CuCdGaSe3 (space group Cm) by hybrid DFT (HSE06) => volume of the conventional unit cell (12 atoms) 291.8 Å³
B2 ScCd (space group Pm-3m) by PET-MAD-S 1.6 (machine-learned potential) => volume of the unit cell (2 atoms) 44.08 Å³
bcc Fe (space group Im-3m) by DFT-PBE => cell volume (2 atoms) 22.91 Å³
NbSn2PtTe8 (space group P2/m) by r2SCAN+D3(BJ) => cell volume V 356.0 Å³, number of atoms in the cell 12
AgTlSnCl6 (space group P312) by DFT-PBEsol => unit cell volume 266.2 Å³, number of atoms in the cell 9
Au2ZrAl (space group P4/mmm) by optB86b-vdW => conventional cell volume 70.71 Å³, number of atoms in the cell 4
Sc3CoAg2 (space group P4/mmm) by DFT-PBEsol => volume of the unit cell 106.3 Å³, number of atoms in the cell 6, volume per atom 17.71 Å³
Ag4BaS3 (space group P4/mmm) by r2SCAN+rVV10 => conventional cell volume (8 atoms) 170.1 Å³
CsSnH2Br (space group Cm) by SOGGA => unit cell volume 275.9 Å³, number of atoms in the cell 10
monoclinic cesium hydrogen sulfate by PBE+D3(BJ) => cell volume (28 atoms) 444.9 Å³, volume per atom 15.89 Å³
Au3Pd (space group Fmmm) by hybrid DFT (HSE06) => volume of the conventional unit cell 269.6 Å³, number of atoms in the cell 16
C2H4Se2 (space group Pna21) by r2SCAN+D3(BJ) => unit cell volume 487.1 Å³, number of atoms in the cell 32